{"formula": "double perovskite barium dysprosium niobate", "case": "n-type conduction", "xc": "hybrid DFT (HSE06)", "S at carrier concentration 1e+18 cm⁻³ and T = 300 K [μV/K]": -658, "S at carrier concentration 1e+19 cm⁻³ and T = 300 K [μV/K]": -460, "S at carrier concentration 1e+20 cm⁻³ and T = 300 K [μV/K]": -265, "S at carrier concentration 1e+21 cm⁻³ and T = 300 K [μV/K]": -87}
{"formula": "YbAgBi", "sg": "P6₃mc, No. 186", "case": "p-type transport", "xc": "r²SCAN + SOC", "remark": "The undoped crystal's own electrons and holes change the coefficient by 10 μV/K or more up to 10²¹ per cm³ at 300 K, up to 10²¹ at 600 K and up to 10²¹ at 900 K, and the second set's often at heavier doping and lower temperature too. Those values, of which some even have their sign reversed, hang on the overlap, and on giving electrons and holes the same relaxation time. r2SCAN can close a real gap", "S at carrier concentration 1e+18 cm⁻³ and T = 300 K [μV/K]": -58, "S at carrier concentration 1e+19 cm⁻³ and T = 300 K [μV/K]": -58, "S at carrier concentration 1e+20 cm⁻³ and T = 300 K [μV/K]": -59, "S at carrier concentration 1e+21 cm⁻³ and T = 300 K [μV/K]": -70}
{"formula": "BaCuScS3", "sg": "Cmcm", "case": "holes", "xc": "HSE06 + SOC", "S at carrier concentration 1e+18 cm⁻³ and T = 300 K [μV/K]": 467, "S at carrier concentration 1e+19 cm⁻³ and T = 300 K [μV/K]": 275, "S at carrier concentration 1e+20 cm⁻³ and T = 300 K [μV/K]": 125, "S at carrier concentration 1e+21 cm⁻³ and T = 300 K [μV/K]": 52}
{"formula": "Ba₅P₂O₂", "sg": "Ima2, No. 46", "case": "p-type transport", "xc": "r²SCAN + SOC", "S at carrier concentration 1e+18 cm⁻³ and T = 300 K [μV/K]": 648, "S at carrier concentration 1e+19 cm⁻³ and T = 300 K [μV/K]": 450, "S at carrier concentration 1e+20 cm⁻³ and T = 300 K [μV/K]": 252, "S at carrier concentration 1e+21 cm⁻³ and T = 300 K [μV/K]": 65}
{"formula": "Ba2CaUO6", "sg": "P21/c", "case": "electrons", "xc": "HSE06 + SOC", "remark": "The electrons are so heavy that they may hop rather than move in bands, which the calculation assumes", "S at carrier concentration 1e+18 cm⁻³ and T = 300 K [μV/K]": -815, "S at carrier concentration 1e+19 cm⁻³ and T = 300 K [μV/K]": -617, "S at carrier concentration 1e+20 cm⁻³ and T = 300 K [μV/K]": -418, "S at carrier concentration 1e+21 cm⁻³ and T = 300 K [μV/K]": -214}
{"formula": "gallium arsenate (GaAsO₄)", "sg": "C222₁, No. 20", "case": "n-type conduction", "xc": "HSE06 + SOC", "S at carrier concentration 1e+18 cm⁻³ and T = 300 K [μV/K]": -393, "S at carrier concentration 1e+19 cm⁻³ and T = 300 K [μV/K]": -203, "S at carrier concentration 1e+20 cm⁻³ and T = 300 K [μV/K]": -64}
{"formula": "RbTbS₂", "sg": "R3̄m, No. 166", "case": "p-type transport", "xc": "r²SCAN + SOC", "S at carrier concentration 1e+18 cm⁻³ and T = 300 K [μV/K]": 506, "S at carrier concentration 1e+19 cm⁻³ and T = 300 K [μV/K]": 314, "S at carrier concentration 1e+20 cm⁻³ and T = 300 K [μV/K]": 158, "S at carrier concentration 1e+21 cm⁻³ and T = 300 K [μV/K]": 48}
{"formula": "Bi₆WO₁₂", "sg": "R3̄, No. 148", "case": "n-type conduction", "xc": "r²SCAN + SOC", "S at carrier concentration 1e+18 cm⁻³ and T = 300 K [μV/K]": -483, "S at carrier concentration 1e+19 cm⁻³ and T = 300 K [μV/K]": -289, "S at carrier concentration 1e+20 cm⁻³ and T = 300 K [μV/K]": -126, "S at carrier concentration 1e+21 cm⁻³ and T = 300 K [μV/K]": -69}